In the lab, unstrained ZnO (P63mc) shows a band gap of 3.44 eV (0 K, direct). At the DFT (PBEsol) level, ZnO ((0001) in-plane biaxial strain of -2.4%, no out-of-plane cell relaxation) shows a calculated band gap Eg of 0.8 eV.
At the HSE06 hybrid DFT level, ScInN2 (space group P3m1) (+3.6% biaxial strain in the (0001) plane) shows a calculated band gap Eg of 1.6 eV.